InAl3As4 (space group P-43m)
functional: r2SCAN+rVV10
volume of the conventional unit cell: 191.0 Å³
number of atoms in the cell: 8
volume per atom: 23.88 Å³

B$_{6}$N$_{5}$P (space group R3)
functional: GGA-PBEsol
unit cell volume (hexagonal axes): 244.8 Å³
number of formula units Z: 3

Ga$_{2}$Rh (space group P4/mmm)
functional: GGA-PBEsol
unit-cell volume (Z = 1): 50.29 Å³
volume per atom: 16.76 Å³

Ag$_{3}$Sb (space group P6$_{3}$/mmc)
functional: PET-OMAD-S (machine-learned potential)
cell volume (8 atoms): 162.1 Å³

Li4Zn5Si3 (space group Amm2)
functional: r2SCAN+rVV10
unit cell volume: 335.3 Å³
number of atoms in the cell: 24
volume per atom: 13.97 Å³

AuBaP (space group P$\bar{6}$m2)
functional: r²SCAN
cell volume V: 77.37 Å³
number of formula units Z: 1
volume per atom: 25.79 Å³

AlSc$_{2}$N$_{3}$ (space group P$\bar{3}$m1)
functional: PET-MAD-S 1.6 (machine-learned potential)
volume of the conventional unit cell (6 atoms): 61.55 Å³
volume per atom: 10.26 Å³

InMgKCl$_{4}$ (space group P2$_{1}$/m)
functional: r2SCAN+rVV10
conventional cell volume (14 atoms): 403.9 Å³

In2SiTe5 (space group P-1)
functional: r2SCAN+rVV10
volume of the conventional unit cell: 1162 Å³
number of atoms in the cell: 32

BiInO$_{4}$ (space group Cmcm)
functional: HSE
unit cell volume: 369.4 Å³
number of formula units Z: 4

Zn$_{2}$CdCaO$_{4}$ (space group Amm2)
functional: GGA-PBE
volume of the unit cell: 247.5 Å³
number of formula units Z: 2

Tb4PtGa12 (space group Im-3m, no. 229)
functional: r²SCAN
cell volume (34 atoms): 629.3 Å³
volume per atom: 18.51 Å³

FeTeSe (space group Pmn2$_{1}$)
functional: r²SCAN
unit-cell volume (Z = 2): 112.9 Å³

wulfenite (lead(II) molybdate) (space group I4$_{1}$/a)
functional: r2SCAN, at 300 K with vibrations
unit-cell volume: 365.8 Å³
number of formula units Z: 4
volume per atom: 15.24 Å³

Sn$_{2}$Si$_{5}$Ge (space group Pm)
functional: GFN1-xTB (tight binding)
conventional cell volume: 196.7 Å³
number of formula units Z: 1

C3H6N8Na2O4 (space group P-1)
functional: r2SCAN+rVV10
volume of the unit cell: 472.0 Å³
number of formula units Z: 2

L12 Ni3Mn (space group Pm-3m)
functional: PET-OMat-S (machine-learned potential)
cell volume (Z = 1): 44.99 Å³

Ge5C3 (space group I-42m)
functional: PET-OMat-S+D3(BJ) (machine-learned potential)
unit cell volume (Z = 2): 227.8 Å³

ScTa2 (space group Fd-3m)
functional: r²SCAN
volume of the conventional unit cell: 493.0 Å³
number of formula units Z: 8
volume per atom: 20.54 Å³

Si$_{2}$GeO$_{6}$ (space group C2)
functional: GGA-PBE
unit cell volume: 245.7 Å³
number of atoms in the cell: 18

Bi$_{3}$W (space group P3m1)
functional: r2SCAN+rVV10
cell volume V (80 atoms): 2447 Å³

ZrSe$_{2}$S (space group Pnma)
functional: r²SCAN
volume of the unit cell (Z = 4): 378.4 Å³

AgSrTeF (space group P4/nmm)
functional: r²SCAN
volume of the conventional unit cell (8 atoms): 182.0 Å³

Si (silicon)
functional: LAK
volume of the conventional unit cell (8 atoms): 163.3 Å³